Simulation summary

crystal & space group & functional & unit cell volume (Z = 2) [Å³] \\
\hline
monoclinic Cl2 Hg1 O2 Pb1 Sr1 & Cm & PBEsol & 299.8 \\